First-principles data

r2SCAN meta-GGA gives Cu₄O(PO₄)₂ (space group P1̄, triclinic) a volume of the unit cell (Z = 2) of 338.4 Å³ and a volume per atom of 11.28 Å³.
r2SCAN meta-GGA predicts that YCoGe (space group P6₃/mmc, hexagonal) (remark: doubtful: it relaxed to a cell whose proportions differ from the given one's by over 8%) has a volume of the unit cell (Z = 2) of 109.2 Å³.
r2SCAN+rVV10 predicts that CsKIn₂F₆ (space group P2₁/m, monoclinic) has a unit cell volume of 387.2 Å³ and a number of atoms in the cell of 20.
PET-OMat-S (machine-learned potential) gives Pb₃CGe₂ (space group I4̄m2, tetragonal) a volume of the unit cell of 340.1 Å³, a number of atoms in the cell of 12 and a volume per atom of 28.34 Å³.
vdW-DF2 gives Ag2Cu2Al7In (space group Fmm2) a cell volume V of 950.0 Å³ and a number of atoms in the cell of 48.
DFT (PBEsol) predicts that lutecium (space group P6₃/mmc, hexagonal) has a volume of the conventional unit cell of 55.72 Å³, a number of atoms in the cell of 2 and a volume per atom of 27.86 Å³.
r2SCAN meta-GGA predicts that Ag₂MnPbTe₄ (space group I4̄2m, tetragonal) has a volume of the unit cell (Z = 2) of 538.6 Å³.
r2SCAN meta-GGA predicts that CaPtAs₂O₈ (space group C2/m, monoclinic) has a cell volume V of 311.3 Å³ and a number of formula units Z of 2.
r2SCAN meta-GGA predicts that NpAl3 (space group Pm-3m) has a unit cell volume (Z = 1) of 77.68 Å³.
PET-OMat-S (machine-learned potential) predicts that Nb₂CoSi₂ (space group Immm, orthorhombic) has a volume of the conventional unit cell of 143.2 Å³, a number of atoms in the cell of 10 and a volume per atom of 14.32 Å³.
r2SCAN meta-GGA gives Pt₃Si (space group Pm3̄m, cubic) a conventional cell volume (Z = 1) of 58.40 Å³.
MEAM (force field) predicts that Rh (space group Fm-3m) has a unit cell volume (4 atoms) of 54.87 Å³ and a volume per atom of 13.72 Å³.
MACE-MPA-0 (machine-learned potential) gives SnSi4C5 (space group Imm2) a unit cell volume of 231.4 Å³ and a number of formula units Z of 2.
r2SCAN+rVV10 predicts that In₇GeCAs₇S₃₂ (space group P1, triclinic) has a cell volume V of 1180 Å³, a number of atoms in the cell of 48 and a volume per atom of 24.59 Å³.
HISS gives CsCl-type ruthenium monosilicide a volume of the unit cell (2 atoms) of 24.07 Å³ and a volume per atom of 12.03 Å³.
SevenNet-l3i5+D3(BJ) (machine-learned potential) gives Ta2S5 (space group Pbam) a unit cell volume (14 atoms) of 322.4 Å³.
OFR2 predicts that HfPo (space group F4̄3m, cubic) has a unit cell volume of 282.8 Å³ and a number of atoms in the cell of 8.
DFT (PBEsol) gives FeMnSSe (space group R3m, rhombohedral) a unit cell volume (hexagonal axes, 12 atoms) of 172.5 Å³.
OFR2 predicts that TiNb₃Al₁₂ (space group Im3̄m, cubic) has a volume of the unit cell of 495.3 Å³ and a number of formula units Z of 2.
LAK gives Pb₃Si (space group P3m1, trigonal) a cell volume V of 154.8 Å³ and a number of atoms in the cell of 4.
r2SCAN meta-GGA gives Tb15P14 (space group I4/m) a unit-cell volume of 1377 Å³ and a number of formula units Z of 2.
vdW-DF3-opt1 predicts that SrCa2PbTeSe3 (space group Pm) has a volume of the unit cell of 230.9 Å³ and a number of formula units Z of 1.
HSE06 hybrid DFT gives Co4HfGa3 (space group Im-3m) (remark: doubtful) a unit cell volume of 222.4 Å³, a number of formula units Z of 2 and a volume per atom of 13.90 Å³.
DFT (PBEsol) predicts that W₃Ga (space group Pm3̄n, cubic) has a conventional cell volume of 121.4 Å³ and a number of formula units Z of 2.
PET-OMat-S (machine-learned potential) predicts that ordered Hf₀.₂₅Ti₀.₇₅Si (space group Pmmm, orthorhombic) has a volume of the conventional unit cell (8 atoms) of 123.7 Å³.
r2SCAN+D3(BJ) gives tetradymite Bi₂Te₂S a unit cell volume (hexagonal axes) of 476.9 Å³ and a number of formula units Z of 3.
PET-OMat-S (machine-learned potential) predicts that Li₂CdPb (space group F4̄3m, cubic) has a unit cell volume (16 atoms) of 344.1 Å³.
r2SCAN meta-GGA gives LaAu₄Cd₃ (space group P4/mmm, tetragonal) a unit cell volume of 187.4 Å³, a number of formula units Z of 1 and a volume per atom of 23.43 Å³.
mBEEF predicts that MgZrCuAg (space group F4̄3m, cubic) has a unit cell volume (Z = 4) of 278.6 Å³ and a volume per atom of 17.41 Å³.
PET-MAD-S 1.6 (machine-learned potential) predicts that NaSrRhF₆ (space group P312, trigonal) has a conventional cell volume of 135.8 Å³ and a number of atoms in the cell of 9.
rev-vdW-DF2 gives NH₃Br (space group Cm, monoclinic) a conventional cell volume of 356.2 Å³ and a number of atoms in the cell of 20.
DFT (PBEsol) gives TaAl₅ (space group R3̄c, rhombohedral) a volume of the conventional unit cell (hexagonal axes, 36 atoms) of 574.6 Å³.